Calculated properties

Within GGA-PBE, Ba$_3$ZrPbSnO$_9$ (Amm2, No. 38) is found to have a cell volume V of 458.0 Å³ and a number of formula units Z of 2.